DFT results

According to DFT-LDA, ordered PbSe0.5Te0.5 [P-6m2] has a conventional cell volume of 446.5 Å³, a number of atoms in the cell of 12 and a volume per atom of 37.21 Å³.
At the SevenNet-0 (machine-learned potential) level, Au3CuIn2 intermetallic [P3m1] (remark: doubtful: it relaxed to a cell whose proportions differ from the given one's by over 8%) shows a volume of the unit cell (6 atoms) of 118.1 Å³.
According to GGA-PBEsol, Ir2Sn [Pnma] has a unit cell volume of 190.3 Å³ and a number of formula units Z of 4.
At the r²SCAN level, Sc2Zr2CoNiZn2 [I4mm] shows a unit cell volume of 273.2 Å³ and a number of atoms in the cell of 16.
According to r²SCAN, V3Ga [Cmcm] has a conventional cell volume (Z = 4) of 217.3 Å³ and a volume per atom of 13.58 Å³.
According to vdW-DF2, HfAu4Ag intermetallic [C2/m] has a volume of the unit cell (Z = 2) of 246.7 Å³.
At the r²SCAN level, niobium rhenium silicide (NbReSi4) [P4/mmm] shows a conventional cell volume (6 atoms) of 82.02 Å³ and a volume per atom of 13.67 Å³.
At the GGA-PBEsol level, cubic CsGeCl3 [Pm-3m] shows a unit-cell volume (Z = 1) of 140.4 Å³.